Simulation summary

| Formula | Space group | Functional | Average volume per atom [A^3/atom] |
|---|---|---|---|
| ThRhSb2 | P4/nmm | PBEsol | 23.2 |